First-principles data

According to r2SCAN, Ba$_{3}$MgAg$_{2}$ (P4/mmm) has an energy above hull of 42 meV/atom, a cohesive energy of 2.42 eV/atom, a states at Fermi level of 0.91 per eV per atom, an unenhanced Sommerfeld coefficient of 12.90 mJ/(mol K²) and a density of 4.95 g/cm³.
According to r2SCAN, Ta$_{2}$CoAs (Amm2) has an energy above hull of 112 meV/atom, a cohesive energy of 6.19 eV/atom, a states at Fermi level of 0.52 per eV per atom, an unenhanced Sommerfeld coefficient of 4.88 mJ/(mol K²), a density of 13.55 g/cm³ and a formation energy with spin-orbit coupling of -0.311 eV/atom.
According to ab initio molecular dynamics (r²SCAN+rVV10, at a learned potential's melting point), SrZnSi (P6$_{3}$/mmc) has a heat of fusion by ab initio dynamics of 98.7 kJ/mol, a change of volume on melting of 8.5 %, a volume of the crystal at the calculated melting point, by ab initio dynamics of 25.14 Å³ per atom, a density of the melt at the calculated melting point, by ab initio dynamics of 3.68 g/cm³, a mean diffusion coefficient of the melt's atoms at the calculated melting point, by ab initio dynamics of 2.4 10⁻⁵ cm²/s and a density of states at the Fermi level of the melt at the calculated melting point, by ab initio dynamics of 0.42 per eV and atom.
At the r2SCAN level, Zr$_{2}$PtAu (P2$_{1}$/m) shows an energy above hull of 13 meV/atom, a cohesive energy of 6.01 eV/atom, a states at Fermi level of 0.66 per eV per atom, an unenhanced Sommerfeld coefficient of 6.24 mJ/(mol K²), a density of 12.03 g/cm³ and a formation energy with spin-orbit coupling of -0.915 eV/atom.
According to r2SCAN, HfZr6Zn2 (P-1) has an energy above hull of 113 meV/atom, a cohesive energy of 4.87 eV/atom, a states at Fermi level of 1.02 per eV per atom, an unenhanced Sommerfeld coefficient of 21.60 mJ/(mol K²), a density of 7.57 g/cm³ and a formation energy with spin-orbit coupling of -0.042 eV/atom.
At the r2SCAN level, RuZn6 (Fm-3m) shows an energy above hull of 0.0 meV/atom, a cohesive energy of 2.32 eV/atom, a states at Fermi level of 0.41 per eV per atom, an unenhanced Sommerfeld coefficient of 6.79 mJ/(mol K²) and a density of 7.86 g/cm³.
According to r2SCAN, PdCu$_{2}$Au$_{2}$Zn$_{2}$ (C2/m) has an energy above hull of 59 meV/atom, a cohesive energy of 3.30 eV/atom, a states at Fermi level of 0.28 per eV per atom, an unenhanced Sommerfeld coefficient of 4.69 mJ/(mol K²), a density of 12.5 g/cm³ and a formation energy with spin-orbit coupling of -0.207 eV/atom.
At the r2SCAN level, Y$_{2}$CoRu$_{3}$ (R$\bar{3}$m) shows an energy above hull of 12 meV/atom, a cohesive energy of 5.57 eV/atom, a states at Fermi level of 0.66 per eV per atom, an unenhanced Sommerfeld coefficient of 9.42 mJ/(mol K²) and a density of 8.72 g/cm³.
At the r2SCAN level, SrMnAsF (P4/nmm) shows a vibrational entropy (50 K) of 11.6 J/(mol K), a vibrational entropy (100 K) of 41.2 J/(mol K), a vibrational entropy (200 K) of 92.8 J/(mol K), a vibrational entropy (298 K) of 128.8 J/(mol K), a vibrational entropy (600 K) of 196.0 J/(mol K) and a vibrational entropy (1000 K) of 246.4 J/(mol K).
According to r2SCAN, Ca$_{3}$InGa$_{3}$ (C2/m) has an energy above hull of 36 meV/atom, a cohesive energy of 3.00 eV/atom, a states at Fermi level of 0.47 per eV per atom, an unenhanced Sommerfeld coefficient of 7.77 mJ/(mol K²) and a density of 4.15 g/cm³.
According to PBEsol+DMFT, Cu$_{7}$Co (I4/mmm) has an electronic heat capacity coefficient γ of 40.032 mJ/(mol K²).
According to r2SCAN, Sr7H12Br2 (P-6) has an isochoric heat capacity (50 K) of 105 J/(mol K), an isochoric heat capacity (100 K) of 183 J/(mol K), an isochoric heat capacity (200 K) of 248 J/(mol K), an isochoric heat capacity (298 K) of 319 J/(mol K), an isochoric heat capacity (600 K) of 443 J/(mol K) and an isochoric heat capacity (1000 K) of 491 J/(mol K).
According to r2SCAN, antiperovskite Ti$_{3}$InN has an energy above hull of 28 meV/atom, a cohesive energy of 5.22 eV/atom, a states at Fermi level of 0.43 per eV per atom, an unenhanced Sommerfeld coefficient of 5.00 mJ/(mol K²) and a density of 6.13 g/cm³. As measured, it has a density of 6.15 g/cm³ (cubic, X-ray density).
According to PBEsol+DMFT, FeSi-type RhSn (at p = 4.5 GPa) has an electronic heat capacity coefficient γ of 1.336 mJ/(mol K²).
At the r2SCAN level, SrMn$_{3}$P$_{2}$ (C2/m) shows an energy above hull of 127 meV/atom, a cohesive energy of 3.75 eV/atom, a states at Fermi level of 0.32 per eV per atom, an unenhanced Sommerfeld coefficient of 4.44 mJ/(mol K²) and a density of 4.73 g/cm³.
At the r²SCAN+rVV10 level, Ba$_{2}$NBr (R$\bar{3}$m) shows a vibrational entropy (50 K) of 29.2 J/(mol K), a vibrational entropy (100 K) of 73.6 J/(mol K), a vibrational entropy (200 K) of 132.4 J/(mol K), a vibrational entropy (298 K) of 170.0 J/(mol K), a vibrational entropy (600 K) of 238.0 J/(mol K) and a vibrational entropy (1000 K) of 288.8 J/(mol K).